DFT-r2SCAN gives VKBrCl₅ (Imm2) a unit cell volume of 470.5 Å³ and a number of formula units Z of 2.
PET-OMat-S (machine-learned potential) gives In₃Cu₂Y₃ (P6̄2m) a unit cell volume of 185.0 Å³ and a number of atoms in the cell of 8.
DFT-r2SCAN gives La2Mn2Co15 (R-3m) a unit cell volume (hexagonal axes) of 765.5 Å³, a number of atoms in the cell of 57 and a volume per atom of 13.43 Å³.
LAK gives cubic SrHfO3 (Pm-3m) a unit cell volume of 70.38 Å³, a number of formula units Z of 1 and a volume per atom of 14.08 Å³.
DFT-r2SCAN gives Au₄Si (Im3̄m) a unit cell volume of 193.5 Å³, a number of atoms in the cell of 10 and a volume per atom of 19.35 Å³.
DFT-PBEsol predicts that Ge7Si (P3m1) has a unit cell volume of 180.3 Å³ and a number of atoms in the cell of 8.
PET-OMat-S (machine-learned potential) predicts that Pt₂Fe₅Mn (I4/mmm) has a unit cell volume of 208.4 Å³ and a number of atoms in the cell of 16.
LAK predicts that wüstite (FeO) has a unit cell volume (Z = 4) of 79.12 Å³.
DFT-PBE predicts that Ge2TeS (Cm) has a unit cell volume of 198.7 Å³, a number of formula units Z of 2 and a volume per atom of 24.84 Å³.
PBE+D4 predicts that InGaN2 (P3m1) has a unit cell volume of 54.77 Å³ and a number of formula units Z of 1.
r2SCAN+rVV10 predicts that CdTlCsSe₂ (C2/m) has a unit cell volume of 685.2 Å³ and a number of atoms in the cell of 20.
PET-OMat-S (machine-learned potential) gives MnCr₂ (C2/m) a unit cell volume (12 atoms) of 136.7 Å³.
MACE-MPA-0 (machine-learned potential) predicts that VCdO₃ (P4mm) has a unit cell volume of 66.08 Å³ and a number of atoms in the cell of 5.
DFT-r2SCAN predicts that Zr8Rh4PdCu3Sn8 (P-4) has a unit cell volume (Z = 1) of 497.3 Å³.
HISS gives Al₂In₂P₃Sb (R3m) a unit cell volume (hexagonal axes) of 594.2 Å³ and a number of atoms in the cell of 24.
DFT-PBEsol predicts that Cs3F2I (P-3m1) has a unit cell volume (Z = 1) of 202.4 Å³.
DFT-r2SCAN gives Sn₄Hf₅ (P6₃/mcm) a unit cell volume of 388.4 Å³ and a number of atoms in the cell of 18.
PET-OMat (a learned potential that was trained on PBE), at its own relaxed structure and not DFT's predicts that Heusler TiRu₂Si has a unit cell volume (Z = 4) of 215.5 Å³ and a volume per atom of 13.47 Å³.
DFT-PBEsol gives VAu₃S₂Te₂ (Cmm2) a unit cell volume of 420.2 Å³, a number of atoms in the cell of 16 and a volume per atom of 26.27 Å³.
DFT-PBEsol gives Zn₅CdS₆ (P3m1) a unit cell volume (12 atoms) of 240.7 Å³.
PET-OMAD-S (machine-learned potential) gives TaMoN2 (P-6m2) a unit cell volume of 41.05 Å³ and a number of atoms in the cell of 4.
PET-OMat-S (machine-learned potential) predicts that Ge₁₃C₃ (Cm) has a unit cell volume (Z = 2) of 610.8 Å³.
WC predicts that Co₂MoB₂ (I4/mmm) has a unit cell volume (10 atoms) of 91.91 Å³.
AM05 gives orthorhombic CrB a unit cell volume of 64.81 Å³, a number of formula units Z of 4 and a volume per atom of 8.101 Å³.
DFT-PBEsol gives HgTe (I4̄m2) a unit cell volume (Z = 2) of 106.3 Å³ and a volume per atom of 26.57 Å³.
DFT-r2SCAN predicts that Cu₂CaSi (R3̄m) has a unit cell volume (hexagonal axes, 12 atoms) of 214.2 Å³.
r2SCAN+rVV10 gives PdCs₃S₂ (R3̄c) a unit cell volume (hexagonal axes, Z = 6) of 1397 Å³ and a volume per atom of 38.80 Å³.
r2SCAN+rVV10 predicts that C₄H₄N₄O₈ (P1̄) has a unit cell volume (Z = 2) of 401.6 Å³.
PET-MAD-S 1.6 (machine-learned potential) gives TiSiC2 (Pmn21) a unit cell volume (8 atoms) of 93.29 Å³.
DFT-r2SCAN gives ZnNb₄ (C2/m) a unit cell volume (10 atoms) of 173.8 Å³.
DFT-r2SCAN gives W₃Nd₂O₁₂ (Pbcn) a unit cell volume of 1574 Å³ and a number of atoms in the cell of 68.
DFT-r2SCAN predicts that Ni3Sb2 (Ibam) has a unit cell volume (20 atoms) of 314.4 Å³ and a volume per atom of 15.72 Å³.